First-principles data

Compound, Symmetry, Functional, Result
Lu₂S₂Se, Immm, DFT-PBEsol, lowest zone-center optical phonon frequency (negative if imaginary) 55.90 cm-1; ⟨ε∞⟩ 7.020; long-wavelength refractive index n∞ averaged over polarisation directions 2.650
Ti₃PdPt₂ZnIn₂, Amm2, DFT-r2SCAN, number of 3d electrons per titanium atom in filled states 2.9; occupied Ti 3d band center relative to the Fermi level -1.88 eV; number of 4d electrons per palladium atom in filled states 9.3; occupied Pd 4d band center relative to the Fermi level -3.71 eV; number of 5d electrons per platinum atom in filled states 8.9; occupied Pt 5d band center relative to the Fermi level -3.98 eV